First-principles data

trigonal Hg₂MgSeTe₂ in P3m1 | LDA | unit cell volume 187.4 Å³ | number of formula units Z 1 | volume per atom 31.23 Å³
hexagonal ZnAgIn in P-6m2 | PBEsol | unit cell volume (Z = 1) 56.28 Å³ | volume per atom 18.76 Å³
cubic Rh₂ZnO₄ in Fd-3m | r2SCAN | unit cell volume 619.4 Å³ | number of formula units Z 8
cubic YBO₃ in Pm-3m | MACE-MPA-0 (machine-learned potential) | unit cell volume (5 atoms) 42.92 Å³
double perovskite MoNiBa₂O₆ | r2SCAN | unit cell volume 522.2 Å³ | number of atoms in the cell 40
rhombohedral FeNi in R-3m | vdW-DF2 | unit cell volume (hexagonal axes) 73.91 Å³ | number of formula units Z 3
Tl2Cu2GeTe4 in Ibam | r2SCAN | unit cell volume 1050 Å³ | number of formula units Z 4
tetragonal VNdO₄ | PBEsol | unit cell volume (Z = 4) 344.2 Å³ | volume per atom 14.34 Å³
Li3Ag in Pm-3m | PET-MAD-S 1.6 (machine-learned potential) | unit cell volume (4 atoms) 67.71 Å³
rhombohedral GaZnSrP₂ in R-3m | r2SCAN | unit cell volume (hexagonal axes) 644.7 Å³ | number of atoms in the cell 30
tetragonal Al₄PAsSb₂ in I-42m | PBEsol | unit cell volume 807.7 Å³ | number of formula units Z 4
cubic Ni₁₆AuPd₃V₄ in P-43m | PBEsol | unit cell volume (24 atoms) 277.1 Å³
hexagonal Ba₃As₂Bi in P-62m | PBEsol | unit cell volume (12 atoms) 455.0 Å³
monoclinic Ni₁₉O₂₁ in C2/m | r2SCAN+U | unit cell volume 752.8 Å³ | number of formula units Z 2
tetragonal BeVSi₄ in I4/mcm | r2SCAN | unit cell volume 333.6 Å³ | number of formula units Z 4 | volume per atom 13.90 Å³
tetragonal Mo₂W in I4/mmm | PBE | unit cell volume 95.52 Å³ | number of formula units Z 2
triclinic Sm₂B₄O₉ in P-1 | r2SCAN | unit cell volume (30 atoms) 288.3 Å³
rhombohedral AgNaCl₂ in R3m | PBEsol | unit cell volume (hexagonal axes) 325.5 Å³ | number of formula units Z 3
Li2ZrSe3 in C2/m | r2SCAN | unit cell volume (24 atoms) 497.5 Å³ | volume per atom 20.73 Å³
SrCuZnGe2 in I-4m2 | PBE | unit cell volume 198.4 Å³ | number of atoms in the cell 10 | volume per atom 19.84 Å³
AuCu3-type Sn₃Y in Pm-3m | r2SCAN | unit cell volume (Z = 1) 103.8 Å³
triclinic YCa₂F₇ in P-1 | PBEsol | unit cell volume 248.6 Å³ | number of atoms in the cell 20
orthorhombic TiRhLiO₄ in Pmc2₁ | r2SCAN | unit cell volume (14 atoms) 144.2 Å³
monoclinic Sn₈Pt₃Ni₅ in C2/m | PET-OMat-S (machine-learned potential) | unit cell volume 602.8 Å³ | number of formula units Z 2
monoclinic BiBaO₃ in C2/m | HSE06 | unit cell volume 328.5 Å³ | number of atoms in the cell 20
rhombohedral GaAg₃ in R-3m | PET-MAD-S 1.6 (machine-learned potential) | unit cell volume (hexagonal axes) 204.4 Å³ | number of formula units Z 3 | volume per atom 17.03 Å³
monoclinic VTiCr₄C₄ in C2/m | PET-OMat-S (machine-learned potential) | unit cell volume 196.5 Å³ | number of formula units Z 2
orthorhombic Ga₂In₂NAs₃ in Pmm2 | PBEsol | unit cell volume (8 atoms) 174.3 Å³ | volume per atom 21.78 Å³
monoclinic Cr₃HfC₂N₂ in C2/m | r2SCAN | unit cell volume (Z = 2) 148.3 Å³
hexagonal ZnTi₂N in P6₃/mmc | CHGNet 0.3.0 (machine-learned potential) | unit cell volume 105.6 Å³ | number of formula units Z 2
CuO in Pnma | r2SCAN+D3(BJ) | unit cell volume (8 atoms) 78.66 Å³
monoclinic W₂CuYO₈ in P2/c | HSE06 | unit cell volume (24 atoms) 298.8 Å³ | volume per atom 12.45 Å³